P63/mmc Ru2B3(10-11) on Pa-3 PdAs2(100) by r²SCAN+rVV10 → W_sep 2.49 J m⁻², shortest nearest-neighbour distance across the interface 2.19 Å, V_CPD 0.22 eV
P21/c Ba3As14(011) on P63/mmc MoSe2(0001) by r²SCAN+rVV10 → W_sep 0.142 J m⁻², shortest nearest-neighbour distance across the interface 2.96 Å, interface dipole -0.270 eV
Pn-3m SiC2N4(110) on F-43m AlAs(110) by r²SCAN+rVV10 → W_sep 0.77 J m⁻², shortest nearest-neighbour distance across the interface 1.86 Å, interface dipole 0.89 eV
CaGa2As2(11-20) on an AlGaAs2(100) [zincblende (110)] substrate by r²SCAN+rVV10 → W_sep 0.99 J m⁻², shortest nearest-neighbour distance across the interface 2.44 Å, interface dipole -0.75 eV
Ba2ZnN2(001) on a Ba3P4(010) substrate by r²SCAN+rVV10 → W_sep 0.653 J m⁻², shortest nearest-neighbour distance across the interface 2.50 Å, interface dipole -0.308 eV
Fm-3m Ag(111) on P-62m NaO(10-10) by r²SCAN+rVV10 (remark: this method failed a lab check: work of separation) → W_sep 0.835 J m⁻²
SrBi2O4(100) on a cubic ZrO2(110) substrate by r²SCAN+rVV10 → W_sep 0.906 J m⁻², shortest nearest-neighbour distance across the interface 2.21 Å, interface dipole -0.947 eV
Cr(100) on a MgO(100) substrate, fit 2 by r²SCAN+rVV10 (remark: this method failed a lab check: work of separation) → W_sep 0.768 J m⁻²
TiSi2(010) [Cmcm] on a TaSi2(10-11) substrate by r²SCAN+rVV10 → W_sep 3.33 J m⁻², shortest nearest-neighbour distance across the interface 2.36 Å, V_CPD -0.38 eV
HfSiO4(110) on an YNbO4(010) substrate by r²SCAN+rVV10 → W_sep 1.08 J m⁻², shortest nearest-neighbour distance across the interface 2.07 Å, interface dipole 0.77 eV
film of AgMg(110) on TaN-terminated ε-Fe2N-structured Ta2N(−12−11) by r²SCAN+rVV10 → W_sep 2.34 J m⁻², metal–substrate work of adhesion Wa (not exceeding 2σ_metal) 2.18 J m⁻², contact angle θ 0 deg, separation between the metal and substrate slabs 2.31 Å
Zr2InN(0001) on a Zr(0001) substrate by r²SCAN+rVV10 → W_sep 4.02 J m⁻², shortest nearest-neighbour distance across the interface 3.25 Å, V_CPD 0.145 eV